Within DFT (LDA), Al₅CuRu₄ in P-6m2 is found to have a volume of the unit cell (10 atoms) of 134.2 Å³. Within DFT-r2SCAN, pyrochlore lutetium dititanate in Fd-3m is found to have a volume of the unit cell (Z = 8) of 999.8 Å³. GaAl₂Li₃O₆ in C2/m was studied in DFT-PBEsol, where its volume of the unit cell equals 199.8 Å³ and its number of atoms in the cell equals 24. Within DFT-PBEsol, Au₂InSb in Pmmn is found to have a volume of the unit cell (Z = 2) of 179.6 Å³ and a volume per atom of 22.45 Å³. InSn2BrCl4 in I4/mcm was studied in DFT-r2SCAN, where its volume of the unit cell (Z = 4) equals 963.5 Å³. Within rev-vdW-DF2, ReTaSe₄ in P-6m2 is found to have a volume of the unit cell of 126.5 Å³, a number of formula units Z of 1 and a volume per atom of 21.08 Å³. Within HISS, Be2SnGeP2As2 in C2 is found to have a volume of the unit cell (16 atoms) of 311.5 Å³ and a volume per atom of 19.47 Å³. Within r2SCAN+rVV10, Ca2Mg(NO3)6·12H2O in R-3 is found to have a volume of the unit cell (hexagonal axes) of 1754 Å³, a number of atoms in the cell of 189 and a volume per atom of 9.280 Å³.